Simulation summary

KGdZn2Ge2 (space group P63/mmc); r2SCAN; volume of the conventional unit cell (12 atoms): 289.4 Å³; volume per atom: 24.12 Å³
NNi3Sn (space group Pm-3m, No. 221); PBEsol; volume of the conventional unit cell (5 atoms): 57.03 Å³
Al3RhTi2 (space group P3m1, No. 156); HSE06; volume of the conventional unit cell (Z = 1): 95.42 Å³
As4Ca2In2Sr (space group C2/m, No. 12); PET-OMat-S (machine-learned potential); volume of the conventional unit cell (18 atoms): 537.2 Å³
AlAuTi (space group P6_3/mmc, No. 194); PBEsol; volume of the conventional unit cell: 95.55 Å³; number of atoms in the cell: 6
AlCd4PTe4 (space group P2_1, No. 4); r2SCAN+rVV10; volume of the conventional unit cell (Z = 8): 2486 Å³
B19 PtV (space group Pmma, No. 51); r2SCAN; volume of the conventional unit cell (4 atoms): 56.20 Å³
KNaPd (space group Pnma); r2SCAN; volume of the conventional unit cell (12 atoms): 345.4 Å³
Rb2NdScSe4 (space group R3m); r2SCAN+rVV10; volume of the conventional unit cell (hexagonal axes): 716.9 Å³; number of atoms in the cell: 24
Ag (space group Fm-3m); PET-MAD-S 1.6 (machine-learned potential); volume of the conventional unit cell: 69.85 Å³; number of atoms in the cell: 4; volume per atom: 17.46 Å³
FeN (space group I4/mmm, No. 139); LDA; volume of the conventional unit cell (Z = 2): 30.67 Å³; volume per atom: 7.668 Å³
GeInO6Ru (space group P-31c, No. 163); r2SCAN; volume of the conventional unit cell: 198.9 Å³; number of formula units Z: 2; volume per atom: 11.05 Å³
Ga3Rh (space group Pm-3m, No. 221); optB88-vdW; volume of the conventional unit cell: 61.97 Å³; number of atoms in the cell: 4; volume per atom: 15.49 Å³
Mn2CuGa4 (space group I4/mmm); r2SCAN; volume of the conventional unit cell: 210.0 Å³; number of atoms in the cell: 14; volume per atom: 15.00 Å³
InAl2NSb2 (space group Cm); PBEsol; volume of the conventional unit cell: 267.2 Å³; number of atoms in the cell: 12
SrZn2Cl2F4 (space group Cm); PBEsol; volume of the conventional unit cell: 306.1 Å³; number of formula units Z: 2
Al2InN3 (space group P-3m1, No. 164); PBE; volume of the conventional unit cell: 59.67 Å³; number of formula units Z: 1
RhIr3 (space group Fmmm); HSE06; volume of the conventional unit cell: 221.4 Å³; number of formula units Z: 4
AlNi2Pt2 (space group C2/m, No. 12); r2SCAN+rVV10; volume of the conventional unit cell (10 atoms): 128.8 Å³
AuCu2Sn (space group F-43m, No. 216); PBE; volume of the conventional unit cell: 265.7 Å³; number of formula units Z: 4; volume per atom: 16.61 Å³
IrV3 (space group Fm-3m, No. 225); PET-MAD-S 1.6 (machine-learned potential); volume of the conventional unit cell (Z = 4): 214.9 Å³
CaIn2Ni (space group Cmcm, No. 63); r2SCAN; volume of the conventional unit cell: 341.0 Å³; number of atoms in the cell: 16
CsNaPtH2 (space group R3m); HSE06; volume of the conventional unit cell (hexagonal axes): 424.4 Å³; number of formula units Z: 3; volume per atom: 28.29 Å³
Ag6KSe4Tl (space group Cm, No. 8); MACE-MPA-0 (machine-learned potential); volume of the conventional unit cell: 601.4 Å³; number of atoms in the cell: 24